Simulation summary

Zr4CO [Pnc2], neutral O interstitial, 24-atom cell, from the pure elements by HSE06 (remark: doubtful: it includes the strain energy of another functional's geometry) => defect formation enthalpy ΔH_f -5.3 eV
hexagonal Ta6FeGa2 intermetallic [P-62m] by r2SCAN => Bader partial charge averaged over Ta sites 0.62 e, Bader partial charge averaged over Fe sites -1.46 e, Bader partial charge averaged over Ga sites -1.14 e
orthorhombic nickel gold tin antimonide (NiAuSn8Sb10) [Cmmm] by vdW-DF2 => electronic density of states near the Fermi level (within about 0.4 eV) 0.564 states/eV per atom
tetragonal Ag3AuZn4 intermetallic [I4/mmm] by r2SCAN => L* (CIELAB colour) 87, a* coordinate in CIELAB color space 1, CIELAB b* 8, chroma (C*_ab) 8
tetragonal CaPdSn3 intermetallic [I4mm] by r2SCAN => elastic stiffness C11 73.4 GPa, elastic stiffness C12 56.8 GPa, elastic stiffness C13 62.4 GPa, elastic stiffness C33 85.7 GPa, elastic stiffness C44 15.8 GPa, elastic stiffness C66 20.0 GPa
MgZnTi2O6 [R3] by HSE06 => calculated band gap E_g 5.0 eV
triclinic sodium copper molybdenum oxide (Na4CuMo3O12) [P-1] by r2SCAN shifted to the HSE06 gap => direct absorption onset at α = 1 μm⁻¹ 3.99 eV, calculated onset energy in excess of the band gap E_g 0.01 eV, direct absorption onset at α = 10 μm⁻¹ 5.93 eV, direct-transition absorption coefficient α(589 nm) 0.00 per μm, limiting efficiency of a 0.5-micrometre-thick solar cell based on the direct absorption spectrum 0.0 %
orthorhombic lanthanum magnesium niobium nitride (LaMg2NbN4) [Pmn21], mobile electrons by HSE06+SOC => maximum PF/τ at 300 K with a Seebeck coefficient of at least 100 μV/K in magnitude 3.5 ×10¹⁰ W/(m K² s), maximum PF/τ at 600 K with a Seebeck coefficient of at least 100 μV/K in magnitude 9.4 ×10¹⁰ W/(m K² s)
orthorhombic barium gallium silicide (BaGa2Si4) [Fddd], (011) face by r2SCAN => electron work function 3.0 eV
monoclinic Rb2OsBr4F2 [C2/m] by r2SCAN+rVV10 => m_e*[010] 31 m_0
Ag3(O2)F2 [C2/m] by r2SCAN => K_0 65 GPa
rhombohedral NaMn(CN)3 [R-3] by r2SCAN => in-plane (ab) electron effective mass 1.4 m_0, electron effective mass along c 2.9 m_0